DFT results

Yb-Pt-Al compound YbPtAl in Pnma by r²SCAN → bare Drude plasma energy 3.15 eV, smallest principal Drude plasma energy ħω_p 2.02 eV, lowest bulk plasmon energy 15.42 eV, −ε′/ε″ (633 nm) 0.45, total solar absorptance of an opaque surface 38 %, daylight transmittance of a 10 nm film 33 %
cobalt zinc aluminum boride (Co5Zn2AlB2) in P4/mbm by r²SCAN → bare Drude plasma energy 3.69 eV, smallest principal Drude plasma energy ħω_p 2.76 eV, lowest bulk plasmon energy 17.15 eV, −ε′/ε″ (633 nm) 0.09, total solar absorptance of an opaque surface 45 %, daylight transmittance of a 10 nm film 33 %
Ta-Ru-Au compound TaRu2Au in P4/mmm by r²SCAN → bare Drude plasma energy 5.25 eV, smallest principal Drude plasma energy ħω_p 4.51 eV, lowest bulk plasmon energy 13.87 eV, total solar absorptance of an opaque surface 39 %, daylight transmittance of a 10 nm film 9 %, bandwidth of hyperbolic dispersion 0.00 eV
La-Sc-Cu-Sn compound LaScCu2Sn2 in P-3m1 by r²SCAN → bare Drude plasma energy 2.80 eV, smallest principal Drude plasma energy ħω_p 1.93 eV, lowest bulk plasmon energy 13.16 eV, total solar absorptance of an opaque surface 52 %, daylight transmittance of a 10 nm film 29 %, bandwidth of hyperbolic dispersion 0.00 eV
YIrBN in P4/nmm by r²SCAN → bare Drude plasma energy 3.24 eV, smallest principal Drude plasma energy ħω_p 3.06 eV, lowest bulk plasmon energy 19.43 eV, total solar absorptance of an opaque surface 55 %, daylight transmittance of a 10 nm film 48 %, bandwidth of hyperbolic dispersion 0.00 eV
palladium mercury hydride (Pd3HgH) in Pm-3m by r²SCAN → bare Drude plasma energy 5.31 eV, −ε′/ε″ (633 nm) 0.25, total solar absorptance of an opaque surface 41 %, daylight transmittance of a 10 nm film 26 %, average interband ε₂ between 800 and 2500 nm 20
Pt6CuAl in P4/mmm by r²SCAN → bare Drude plasma energy 6.02 eV, smallest principal Drude plasma energy ħω_p 5.90 eV, lowest bulk plasmon energy 21.53 eV, −ε′/ε″ (633 nm) 0.32, total solar absorptance of an opaque surface 30 %, daylight transmittance of a 10 nm film 18 %
Sc-Rh-Cu compound Sc4Rh2Cu3 in C2/m by r²SCAN → bare Drude plasma energy 3.44 eV, smallest principal Drude plasma energy ħω_p 3.09 eV, lowest bulk plasmon energy 12.39 eV, −ε′/ε″ (633 nm) 0.30, total solar absorptance of an opaque surface 42 %, daylight transmittance of a 10 nm film 38 %
RhPt2Cu in R-3m by r²SCAN → bare Drude plasma energy 6.71 eV, smallest principal Drude plasma energy ħω_p 5.04 eV, −ε′/ε″ (633 nm) 0.87, total solar absorptance of an opaque surface 21 %, daylight transmittance of a 10 nm film 18 %, bandwidth of hyperbolic dispersion 0.00 eV
V-Au compound VAu3 in P4/mmm by r²SCAN → bare Drude plasma energy 4.76 eV, smallest principal Drude plasma energy ħω_p 4.05 eV, lowest bulk plasmon energy 10.88 eV, −ε′/ε″ (633 nm) 0.17, total solar absorptance of an opaque surface 38 %, daylight transmittance of a 10 nm film 20 %
gold antimonide (Au5Sb) in P4/mmm by r²SCAN → bare Drude plasma energy 5.93 eV, smallest principal Drude plasma energy ħω_p 5.71 eV, lowest bulk plasmon energy 12.08 eV, −ε′/ε″ (633 nm) 0.66, total solar absorptance of an opaque surface 28 %, daylight transmittance of a 10 nm film 21 %
nickel zinc silicide (NiZn2Si2) in C2/m by r²SCAN → bare Drude plasma energy 4.73 eV, smallest principal Drude plasma energy ħω_p 3.65 eV, lowest bulk plasmon energy 17.29 eV, total solar absorptance of an opaque surface 41 %, daylight transmittance of a 10 nm film 12 %, bandwidth of hyperbolic dispersion 0.00 eV
Pt3Bi4 in C2/m by r²SCAN → bare Drude plasma energy 4.91 eV, smallest principal Drude plasma energy ħω_p 3.85 eV, lowest bulk plasmon energy 14.32 eV, −ε′/ε″ (633 nm) 0.59, total solar absorptance of an opaque surface 32 %, daylight transmittance of a 10 nm film 22 %
Hf-Pt-Al compound HfPt4Al3 in R-3m by r²SCAN → bare Drude plasma energy 4.91 eV, smallest principal Drude plasma energy ħω_p 4.28 eV, lowest bulk plasmon energy 20.46 eV, −ε′/ε″ (633 nm) 0.56, total solar absorptance of an opaque surface 37 %, daylight transmittance of a 10 nm film 29 %
Mg2Pt3Ge2 in R3m by r²SCAN → bare Drude plasma energy 4.21 eV, smallest principal Drude plasma energy ħω_p 3.87 eV, lowest bulk plasmon energy 17.00 eV, −ε′/ε″ (633 nm) 0.46, total solar absorptance of an opaque surface 40 %, daylight transmittance of a 10 nm film 32 %
Ti-Pt-Zn compound TiPtZn in Cmcm by r²SCAN → bare Drude plasma energy 3.32 eV, smallest principal Drude plasma energy ħω_p 3.18 eV, lowest bulk plasmon energy 13.40 eV, total solar absorptance of an opaque surface 44 %, daylight transmittance of a 10 nm film 23 %, bandwidth of hyperbolic dispersion 0.00 eV
AlAu2Cu2MgSc2 in P-4m2 by r²SCAN → bare Drude plasma energy 4.98 eV, lowest bulk plasmon energy 12.94 eV, −ε′/ε″ (633 nm) 0.75, total solar absorptance of an opaque surface 38 %, daylight transmittance of a 10 nm film 44 %, bandwidth of hyperbolic dispersion 0.00 eV
In3Bi in P4/mmm by r2SCAN+rVV10 → bare Drude plasma energy 8.05 eV, smallest principal Drude plasma energy ħω_p 7.98 eV, lowest bulk plasmon energy 11.11 eV, −ε′/ε″ (633 nm) 1.5, total solar absorptance of an opaque surface 16 %, daylight transmittance of a 10 nm film 15 %
Mg-Ni-Ga compound Mg5Ni2Ga12 in Cmmm by r²SCAN → bare Drude plasma energy 4.40 eV, smallest principal Drude plasma energy ħω_p 4.22 eV, lowest bulk plasmon energy 13.94 eV, −ε′/ε″ (633 nm) 0.39, total solar absorptance of an opaque surface 28 %, daylight transmittance of a 10 nm film 11 %
Dy-Hg compound DyHg2 in P6/mmm by r²SCAN → bare Drude plasma energy 5.50 eV, smallest principal Drude plasma energy ħω_p 4.69 eV, lowest bulk plasmon energy 10.76 eV, −ε′/ε″ (633 nm) 0.18, total solar absorptance of an opaque surface 41 %, daylight transmittance of a 10 nm film 29 %
barium platinum gallium antimonide (Ba2Pt4GaSb3) in P-4m2 by r²SCAN → bare Drude plasma energy 4.16 eV, smallest principal Drude plasma energy ħω_p 3.17 eV, lowest bulk plasmon energy 12.11 eV, −ε′/ε″ (633 nm) 0.24, total solar absorptance of an opaque surface 44 %, daylight transmittance of a 10 nm film 36 %
Pu2BrF4 in R-3m by r2SCAN+U → bare Drude plasma energy 0.37 eV, lowest bulk plasmon energy 0.56 eV, above-plasmon transparency window width 2.41 eV, total solar absorptance of an opaque surface 89 %, daylight transmittance of a 10 nm film 94 %, average interband ε₂ between 800 and 2500 nm 0.10
Nb2Cu3Zn in P63/mmc by r²SCAN → bare Drude plasma energy 3.39 eV, smallest principal Drude plasma energy ħω_p 3.13 eV, lowest bulk plasmon energy 16.54 eV, −ε′/ε″ (633 nm) 0.16, total solar absorptance of an opaque surface 38 %, daylight transmittance of a 10 nm film 17 %
calcium rhodium palladium arsenide (Ca2Rh4PdAs3) in P-4m2 by r²SCAN → bare Drude plasma energy 3.06 eV, smallest principal Drude plasma energy ħω_p 2.41 eV, lowest bulk plasmon energy 14.47 eV, −ε′/ε″ (633 nm) 0.38, total solar absorptance of an opaque surface 43 %, daylight transmittance of a 10 nm film 31 %
Fe-Ru-Al compound FeRuAl2 in P4/mmm by r²SCAN → bare Drude plasma energy 3.35 eV, lowest bulk plasmon energy 20.99 eV, −ε′/ε″ (633 nm) 0.22, total solar absorptance of an opaque surface 41 %, daylight transmittance of a 10 nm film 27 %, average interband ε₂ between 800 and 2500 nm 37
Ba-Ag-Al compound Ba2AgAl2 in C2/c by r²SCAN → bare Drude plasma energy 2.10 eV, smallest principal Drude plasma energy ħω_p 1.64 eV, lowest bulk plasmon energy 9.34 eV, −ε′/ε″ (633 nm) 0.02, total solar absorptance of an opaque surface 48 %, daylight transmittance of a 10 nm film 28 %
Na-Au-Sn compound NaAuSn in Pnma by r²SCAN → bare Drude plasma energy 4.00 eV, smallest principal Drude plasma energy ħω_p 3.21 eV, lowest bulk plasmon energy 10.82 eV, −ε′/ε″ (633 nm) 0.17, total solar absorptance of an opaque surface 40 %, daylight transmittance of a 10 nm film 23 %
Pt3Zn2 in P4/mmm by r²SCAN → bare Drude plasma energy 6.55 eV, smallest principal Drude plasma energy ħω_p 5.71 eV, −ε′/ε″ (633 nm) 0.43, total solar absorptance of an opaque surface 31 %, daylight transmittance of a 10 nm film 27 %, bandwidth of hyperbolic dispersion 0.00 eV
Au-Zn-Sn compound Au6Zn8Sn in R-3 by r²SCAN → bare Drude plasma energy 5.27 eV, smallest principal Drude plasma energy ħω_p 4.68 eV, lowest bulk plasmon energy 11.24 eV, −ε′/ε″ (633 nm) 0.62, total solar absorptance of an opaque surface 29 %, daylight transmittance of a 10 nm film 21 %
Sr-Cu-Zn compound SrCu2Zn2 in I4/mmm by r²SCAN → bare Drude plasma energy 6.14 eV, smallest principal Drude plasma energy ħω_p 5.08 eV, lowest bulk plasmon energy 11.06 eV, −ε′/ε″ (633 nm) 1.6, total solar absorptance of an opaque surface 23 %, daylight transmittance of a 10 nm film 35 %
lanthanum aluminum germanide in I4_1md by r²SCAN → bare Drude plasma energy 1.52 eV, smallest principal Drude plasma energy ħω_p 1.30 eV, lowest bulk plasmon energy 14.06 eV, total solar absorptance of an opaque surface 47 %, daylight transmittance of a 10 nm film 32 %, bandwidth of hyperbolic dispersion 0.00 eV
actinium thorium phosphide (Ac4ThP5) in I4/m by r2SCAN+rVV10 → bare Drude plasma energy 2.81 eV, smallest principal Drude plasma energy ħω_p 2.75 eV, lowest bulk plasmon energy 0.96 eV, above-plasmon transparency window width 0.44 eV, total solar absorptance of an opaque surface 68 %, daylight transmittance of a 10 nm film 48 %